Computed values

r²SCAN predicts that ZrHf₂CaN₄ (P6₃/mmc, #194) has a density of 9.13 g/cm³, an energy above competing phases of -6 meV/atom, a cohesive energy of 6.87 eV/atom and a states at Fermi level of 0.09 per eV per atom.